Calculations on Rh2O3(II)-type iron sesquioxide with r2SCAN+U yield a largest altermagnetic splitting between spin-up and spin-down bands of 0.27 eV, a mean altermagnetic spin-splitting energy ⟨ΔE⟩ of 0.047 eV and an altermagnetic (AM) stabilisation energy ΔE = min(E$_{non}$-AM) − min(E$_{AM}$) of 32.2 meV per magnetic atom.